| Formula | Space group | Functional | Mean Sn-site bond distance (CN = 5) [angstrom] |
|---|---|---|---|
| BaSnBiTaO6 | Cm | r2SCAN meta-GGA | 2.334 |